r2SCAN + SOC run on orthorhombic InYBa₂Se₅ in Cmc2₁ finished: undoped conductivity over relaxation time (a, 900 K) = 0.00068 ×10¹⁸ per Ω m s, undoped conductivity over relaxation time (b, 900 K) = 0.00024 ×10¹⁸ per Ω m s, undoped conductivity over relaxation time (c, 900 K) = 0.00040 ×10¹⁸ per Ω m s
r2SCAN+rVV10 run on rhombohedral CeLi₃Te₃ in R3̄ finished: sizes of spin moments (with spin-orbit coupling, Ce) = 1.03 μB
r2SCAN + SOC run on FeCo2Pd6 in C2/m finished: magnetic anisotropy constant = 0.66 MJ/m³, magnetic anisotropy energy = 0.17 meV per magnetic atom, magnetic anisotropy field = 2.0 T, magnetic hardness parameter = 1.08, bound on the energy product = 141 kJ/m³, spin magnetisation = 0.84 T
r2SCAN+U run on monoclinic LiGe₂MoO₆ in C2/c finished: distance to the next valence band of its spin = 0.01 eV
HSE06 hybrid DFT run on monoclinic ordered PbCdS₀.₅Se₁.₅ in Cm, at 3 GPa finished: lattice constant a = 13.55 Å, lattice constant b = 4.096 Å, lattice constant c = 7.099 Å, density = 7.778 g/cm³, mean distance to the nearest neighbour = 2.824 Å, shortest distance from S to its first shell of neighbours = 2.745 Å
r2SCAN+U shifted to the HSE06 gap run on triclinic CrCdLi₂Cl₆ in P1 finished: refractive index at 589 nm (nearly perpendicular to the bc plane) = 1.78, refractive index at 589 nm (at 10° from c) = 1.80, refractive index at 589 nm (at 36° from b) = 1.82
HSE06 hybrid DFT run on monoclinic Bi₅Sn₂In₅ in C2/m, Mg_Bi (12-fold site), 1-in-15 replacement (remark: doubtful: it relaxed to a cell whose proportions differ from the given one's by over 8%) finished: density of states within about 0.4 eV of the Fermi level = 0.450 states/eV per atom
r2SCAN shifted to the HSE06 gap + SOC run on monoclinic LaAtBr₂ in P2₁/m finished: refractive index at long wavelengths = 2.22, electronic permittivity = 4.94, refractive index at 589 nm = 2.34, birefringence at long wavelengths = 0.112, birefringence at 589 nm = 0.154, Abbe number = 12